Simulation summary

Co4CuNiAl2 (space group Cmmm); GGA-PBEsol; heat of formation -0.2 eV/atom
C13H16AuCl3N2 (space group P-1, No. 2); r2SCAN+rVV10; energy above the convex hull 220 meV atom⁻¹; cohesion energy 4.55 eV/atom; ρ_calc 2.27 g/cm³; formation energy with SOC -0.122 eV/atom
Na3MgCo2O6 (space group C2); r2SCAN + SOC; anisotropy constant K 0.38 MJ/m³; MAE 0.28 meV per magnetic atom
Ba5SrLa2Fe4O15 (space group Cc, No. 9); r2SCAN+U; principal component of the electric field gradient at the strontium site -4.79 ×10²¹ V/m²; η_Q(Sr) 0.53; absolute value of the nuclear quadrupole coupling constant of strontium 35.3 MHz; highest Sr NQR frequency 5.75 MHz
NiTi2O2(PO4)2 (space group P21/c, No. 14); r2SCAN+U; one-dimensional r.m.s. amplitude of vibration of nickel atoms at 0 K 0.040 angstrom; one-dimensional r.m.s. amplitude of vibration of titanium atoms at 0 K 0.038 angstrom; one-dimensional r.m.s. amplitude of vibration of phosphorus atoms at 0 K 0.038 angstrom; one-dimensional r.m.s. amplitude of vibration of oxygen atoms at 0 K 0.057 angstrom
K2Li14Pb3O14 (space group Immm, No. 71); r²SCAN; phonon free energy F_ph(50 K) 68 meV atom⁻¹; phonon free energy F_ph(100 K) 66 meV atom⁻¹; phonon free energy F_ph(200 K) 58 meV atom⁻¹; phonon free energy F_ph(298 K) 42 meV atom⁻¹; phonon free energy F_ph(600 K) -41 meV atom⁻¹; phonon free energy F_ph(1000 K) -206 meV atom⁻¹
TaOs3 (space group P63/mmc, No. 194), (0001) face; r²SCAN; WF 4.8 eV
HfCrMn (space group Imma); r²SCAN; ω_p 3.37 eV; RMS Fermi velocity 2.91 ×10⁵ m/s; ρ_0λ product 13.2 ×10⁻¹⁶ Ω m²; ħω_p,min 3.01 eV; maximum plasma energy ħω_p 3.85 eV; ρ × λ (best axis) 10.2 ×10⁻¹⁶ Ω m²